Computed values

Task: estimate the DFT-HSE06 result for the (1-10) surface of BaCu2SnSeS3 (P1) (ending in Cu over 2 S, from the bulk band edges).
Answer: surface ionization energy 5.82 eV

Q: What does DFT-r2SCAN give for the Rh-Ir-Al compound RhIrAl$_4$ (C2/m, #12)?
A: The average interband ε₂ between 800 and 2500 nm is 2.5.

Q: What does DFT-PBEsol give for the (10-10) face of Nb-Ru-Co compound Nb$_2$RuCo$_3$ (P6$_3$/mmc, #194) (12.4 Å slab)?
A: The electronic density of states near the Fermi level (within about 0.2 eV) is 1.339 states/eV per atom, the spin polarization near the Fermi level is 0.19 % and the maximum local spin moment is 0.253 μB.

Q: What does DFT-r2SCAN give for the Pd-Pt-Bi compound Pd$_4$PtBi (C2/m, #12)?
A: The elastic stiffness constant C$_{11}$ is 221 GPa, the elastic stiffness constant C$_{12}$ is 139 GPa, the elastic stiffness constant C$_{13}$ is 132 GPa, the elastic stiffness constant C$_{22}$ is 223 GPa, the elastic stiffness constant C$_{23}$ is 134 GPa and the elastic stiffness constant C$_{33}$ is 239 GPa.

Task: estimate the DFT-r2SCAN result for the Ho-Co-In compound Ho$_8$CoIn$_3$ (P6$_3$mc, #186).
Answer: N(E$_F$) 0.076 per eV per atom

Q: What does r2SCAN+rVV10 give for Cs$_2$HgGe$_4$Te$_8$ (I-42m, #121)?
A: The density ρ is 4.69 g/cc, the decomposition energy (negative if stable) is 98 meV per atom and the crystal binding energy relative to isolated atoms is 2.87 eV atom⁻¹.

Task: estimate the r2SCAN+U result for SrCuMg(PO4)2 (P-1).
Answer: average spin moment per Cu atom including induced moments 1 μB

Q: What does DFT-r2SCAN give for calcium actinium silicide (CaAc$_2$Si$_2$) (P4/mbm, #127)?
A: The average interband ε₂ between 800 and 2500 nm is 14.

Task: estimate the r2SCAN+rVV10 result for P-4m2 AlInP2(001) [zincblende (100)] on P63/mmc CuScO2(11-22), fit 4.
Answer: W$_{sep}$ 1.95 J m⁻², shortest distance across the interface 2.05 angstrom and interface dipole 0.714 eV

Q: What does DFT-r2SCAN give for Ti4MnIr5 (P4/mmm)?
A: The volume is 14.8 Å^3/atom.

Task: estimate the PBEsol+U result for Sc2VPO8 (I-4m2) (at 6 GPa).
Answer: m$_e$* 1.52 mₑ

Q: What does DFT-r2SCAN give for the Mg-Ga compound MgGa$_2$ (Pbam, #55) (remark: metallic, and in good metals electrons carry most of the heat)?
A: The bulk modulus divided by modulus of rigidity is 3.28, the longitudinal speed of sound is 4.19 km s⁻¹, the transverse sound velocity is 1.95 km s⁻¹, the v$_m$ is 2.20 km s⁻¹, the θ$_D$ is 247 K and the minimum phonon thermal conductivity is 0.64 W m-1 K-1.